DFT results

CuZr₂Y (Immm, orthorhombic)
functional: DFT (r2SCAN)
mean Bader basin volume (Y): 17.4 Å³
mean Bader basin volume (Zr): 24.1 Å³
mean Bader basin volume (Cu): 23.4 Å³